DFT results

DFT (r2SCAN) run on CaRh₃Zn₂ in P6/mmm finished: distance to the convex hull = 84 meV per atom, E_coh per atom = 3.95 eV per atom, DOS at E_F = 0.83 per eV per atom, unenhanced Sommerfeld coefficient γ = 11.70 mJ/(mol K²), ρ = 7.91 g cm⁻³
DFT (r2SCAN) run on Ta₂NbAl₂ in P4/mbm finished: distance to the convex hull = 72 meV per atom, E_coh per atom = 6.18 eV per atom, DOS at E_F = 0.31 per eV per atom, unenhanced Sommerfeld coefficient γ = 3.70 mJ/(mol K²), ρ = 10 g cm⁻³, DFT+SOC formation energy = -0.272 eV per atom
PBEsol+DMFT run on FeGa₄Al in I4/mcm, under uniaxial strain of +2% in the [110] direction finished: electronic specific heat coefficient = 15.792 mJ/(mol K²)
DFT (r2SCAN) run on samsonite (Ag₄MnSb₂S₆) finished: C_V at 50 K = 133 J/(mol K), C_V at 100 K = 216 J/(mol K), C_V at 200 K = 285 J/(mol K), C_V at 298 K = 304 J/(mol K), C_V at 600 K = 318 J/(mol K), C_V at 1000 K = 322 J/(mol K)
PBEsol+DMFT run on Rh₃Ni in I4/mmm finished: electronic specific heat coefficient = 22.064 mJ/(mol K²)
DFT (r2SCAN) run on MoSi2-type Hf₂Cu finished: distance to the convex hull = 0.0 meV per atom, E_coh per atom = 5.69 eV per atom, DOS at E_F = 0.47 per eV per atom, unenhanced Sommerfeld coefficient γ = 3.33 mJ/(mol K²), ρ = 12.56 g cm⁻³, DFT+SOC formation energy = -0.158 eV per atom
PBEsol+DMFT run on Sc₆MnAs₂, (101̄0)-oriented film, thickness: approx. 12 Å, indexing: ordered cell, substitution: La for outermost Sc finished: electronic specific heat coefficient = 22.176 mJ/(mol K²)
DFT (r2SCAN) run on NiRh₅Zn₄ in P4/mmm finished: distance to the convex hull = 19 meV per atom, E_coh per atom = 4.10 eV per atom, DOS at E_F = 0.53 per eV per atom, unenhanced Sommerfeld coefficient γ = 12.5 mJ/(mol K²), ρ = 10.53 g cm⁻³
DFT (r2SCAN) run on Cr3Rh4Ge in I4/mmm finished: E_coh per atom = 4.81 eV per atom, DOS at E_F = 0.72 per eV per atom, unenhanced Sommerfeld coefficient γ = 13.52 mJ/(mol K²), ρ = 9.74 g cm⁻³
r2SCAN+rVV10 run on Tl₂CuAuSe₄ in I4̄ finished: distance to the convex hull = 88 meV per atom, E_coh per atom = 3.11 eV per atom, DOS at E_F = 0.04 per eV per atom, unenhanced Sommerfeld coefficient γ = 0.80 mJ/(mol K²), ρ = 7.64 g cm⁻³, DFT+SOC formation energy = -0.171 eV per atom
PBEsol+DMFT run on Ta₂VFe in Pm3̄m finished: electronic specific heat coefficient = 6.568 mJ/(mol K²)
DFT (r2SCAN) run on La₂Co₅Ga₄ in Fmmm finished: distance to the convex hull = 187 meV per atom, E_coh per atom = 4.16 eV per atom, DOS at E_F = 0.34 per eV per atom, unenhanced Sommerfeld coefficient γ = 8.9 mJ/(mol K²), ρ = 7.48 g cm⁻³
PBEsol+DMFT run on IrPt₂Pd in P4/mmm finished: electronic specific heat coefficient = 16.856 mJ/(mol K²)
PBEsol+DMFT run on Ba₂RuCuN in P4/mmm finished: electronic specific heat coefficient = 5.385 mJ/(mol K²)
DFT (r2SCAN) run on Sc₄NiPdCu₂ in R3̄m finished: distance to the convex hull = 4 meV per atom, E_coh per atom = 4.56 eV per atom, DOS at E_F = 0.72 per eV per atom, unenhanced Sommerfeld coefficient γ = 13.60 mJ/(mol K²), ρ = 5.82 g cm⁻³
DFT (r2SCAN) run on Cu₉Al₄ finished: relative formation volume = -3.79 %, formation enthalpy = -289 kJ/mol, energy relative to competing phases = -25 kJ/mol